DFT results

r2SCAN predicts that diyttrium tricarbonate (I2_13) has a vibrational contribution to the free energy at 50 K of 107 meV atom⁻¹, a vibrational contribution to the free energy at 100 K of 106 meV atom⁻¹, a vibrational contribution to the free energy at 200 K of 96 meV atom⁻¹, a vibrational contribution to the free energy at 298 K of 81 meV atom⁻¹, a vibrational contribution to the free energy at 600 K of 4 meV atom⁻¹ and a vibrational contribution to the free energy at 1000 K of -146 meV atom⁻¹. r²SCAN+SOC gives p-type transport in Ga2SnO4 (Ama2) a thermoelectric power at 300 K and a carrier density of 1e+18 cm⁻³ of 731 μV K⁻¹, a thermoelectric power at 300 K and a carrier density of 1e+19 cm⁻³ of 533 μV K⁻¹, a thermoelectric power at 300 K and a carrier density of 1e+20 cm⁻³ of 335 μV K⁻¹ and a thermoelectric power at 300 K and a carrier density of 1e+21 cm⁻³ of 142 μV K⁻¹. HSE06 gives palladium on the silicon site (Pd(Si)) in glassy Si0.3333O0.6667 (mean over sites) (remark: this method missed its lab check; a learned potential made the glass; HSE06 spreads holes too much in silica) an unrelaxed charge transition level from E_VBM, +1 → 0 in the +1 geometry of 1.85 eV, a vertical CTL (+1 → 0) depth from the CBM of 5.64 eV, an unrelaxed charge transition level from E_VBM, 0 → -1 in the 0 geometry of 3.93 eV, a vertical CTL (0 → -1) depth from the CBM of 3.56 eV, an unrelaxed charge transition level from E_VBM, -1 → 0 in the -1 geometry of 1.81 eV and a vertical CTL (-1 → 0) depth from the CBM of 5.68 eV. r²SCAN+U predicts that Ba4NiO6 (R-3c) has a second-order elastic constant C11 of 134 GPa, a second-order elastic constant C12 of 55.3 GPa, a second-order elastic constant C13 of 43.6 GPa, a second-order elastic constant C33 of 180 GPa, a second-order elastic constant C44 of 32.6 GPa and a second-order elastic constant C14 of -0.6 GPa.